Within phonons at Γ and the response to a field (r2SCAN), rhombohedral CdGa4As4Se (R3m, no. 160) is found to have a static permittivity, as AMSET was given it of 13.4 and a polar phonon's effective energy of 30 meV.
orthorhombic GdTi2Ir2 (Fmmm, no. 69) was studied in r2SCAN, where its bulk modulus equals 153 GPa.